At the optPBE-vdW level, orthorhombic Pt1 Si1 Ti1 (space group Pnma) shows a unit cell volume (Z = 4) of 181.8 Å³.
According to r2SCAN+U, rhombohedral F12 Ni1 Rb2 Rh3 (space group R3̄m) has a unit cell volume (hexagonal axes) of 841.9 Å³ and a number of formula units Z of 3.
At the PET-OMat-S (machine-learned potential) level, orthorhombic C4 V1 W3 (space group Fmm2) shows a unit cell volume of 327.8 Å³, a number of atoms in the cell of 32 and a volume per atom of 10.24 Å³.
At the DFT (r2SCAN) level, rhombohedral N2 Ta1 W1 (space group R3̄m) shows a unit cell volume (hexagonal axes) of 432.7 Å³ and a number of atoms in the cell of 36.
At the DFT (r2SCAN) level, orthorhombic Ir2 Ni1 Rh2 (space group Immm) shows a unit cell volume of 133.3 Å³ and a number of formula units Z of 2.
According to RPBE, orthorhombic Cs1 Er1 Te3 Zn1 (space group Cmcm) has a unit cell volume (Z = 4) of 956.6 Å³.
At the DFT (r2SCAN) level, monoclinic C3 Ca4 (space group C2/m) shows a unit cell volume of 301.3 Å³ and a number of atoms in the cell of 14.
According to vdW-DF-cx, MgVI4 (space group P2/m) has a unit cell volume (Z = 1) of 190.8 Å³.
According to DFT-PBEsol, cubic Ag1 Li4 Y1 (space group F4̄3m) has a unit cell volume of 431.6 Å³ and a number of formula units Z of 4.
According to DFT (r2SCAN), tetragonal O3 Rh4 (space group P4₂/nmc) has a unit cell volume of 167.3 Å³ and a number of formula units Z of 2.
According to B3LYP, monoclinic O12 Rb2 Se4 Zn3 (space group P2₁/c) has a unit cell volume (Z = 4) of 1604 Å³.
At the DFT-PBE level, monoclinic Ba3 Cd1 Fe2 O6 (space group C2/m) shows a unit cell volume (24 atoms) of 392.9 Å³ and a volume per atom of 16.37 Å³.
According to DFT (r2SCAN), orthorhombic Ga1 O3 Sc1 (space group Pnma) has a unit cell volume (20 atoms) of 200.2 Å³.
According to DFT (r2SCAN), tetragonal Cs2 O9 Te4 (space group I4̄2d) has a unit cell volume (Z = 8) of 2405 Å³.
According to SevenNet-l3i5 (machine-learned potential), monoclinic S3 Se1 Sn4 (space group C2/m) has a unit cell volume (16 atoms) of 409.9 Å³.
According to DFT-PBEsol, monoclinic Gd1 Nb1 O4 (space group P2/c) has a unit cell volume (Z = 2) of 148.4 Å³.
At the DFT (r2SCAN) level, tetragonal In4 Zn1 (space group I4/m) shows a unit cell volume of 239.7 Å³ and a number of atoms in the cell of 10.
At the DFT (r2SCAN) level, cubic Au2 Sn1 (space group Fm3̄m) shows a unit cell volume of 266.8 Å³ and a number of formula units Z of 4.
According to PBE+D3(BJ), α-HfNBr has a unit cell volume of 125.8 Å³, a number of atoms in the cell of 6 and a volume per atom of 20.96 Å³.
According to DFT (r2SCAN), La2AuSi2 (space group C2/m) has a unit cell volume of 484.8 Å³, a number of atoms in the cell of 20 and a volume per atom of 24.24 Å³.
According to AM05, monoclinic Bi1 Mg4 N6 Sb1 (space group Cm) has a unit cell volume of 345.9 Å³ and a number of formula units Z of 2.
At the MACE-MPA-0 (machine-learned potential) level, tetragonal Ba1 Hf2 O6 Sr1 (space group P4/nbm) shows a unit cell volume of 288.9 Å³ and a number of atoms in the cell of 20.
At the EAM (force field) level, tetragonal Co2 Cu1 Ti3 (space group P4/mmm) shows a unit cell volume of 86.15 Å³ and a number of formula units Z of 1.
According to DFT-PBEsol, Nb3CrC4 (space group Pm-3m) has a unit cell volume of 84.31 Å³ and a number of atoms in the cell of 8.
At the optB88-vdW level, triclinic Pd2 Pt1 S4 Se1 Te1 (space group P1) shows a unit cell volume (Z = 1) of 181.2 Å³.
According to EAM (force field), NiCu3 (space group Fm-3m) has a unit cell volume (Z = 4) of 198.3 Å³ and a volume per atom of 12.39 Å³.
At the DFT (r2SCAN) level, monoclinic Hf1 O4 Si1 (space group P2) shows a unit cell volume (Z = 3) of 331.7 Å³ and a volume per atom of 18.43 Å³.
According to hybrid DFT (HSE06), BaGa4 (space group I4/mmm) has a unit cell volume (10 atoms) of 226.2 Å³ and a volume per atom of 22.62 Å³.
According to SCAN, InAlPb2 (space group P4/mmm) has a unit cell volume (4 atoms) of 106.3 Å³ and a volume per atom of 26.57 Å³.
According to r2SCANh, tetragonal Br1 Cl3 Li4 (space group I4̄2m) has a unit cell volume of 344.2 Å³ and a number of formula units Z of 2.
At the DFT (r2SCAN) level, trigonal Ba1 Pt2 Y1 Zn2 (space group P3̄m1) shows a unit cell volume of 138.1 Å³ and a number of formula units Z of 1.
At the SCAN+rVV10 level, TiS (space group P63/mmc) shows a unit cell volume of 58.73 Å³, a number of formula units Z of 2 and a volume per atom of 14.68 Å³.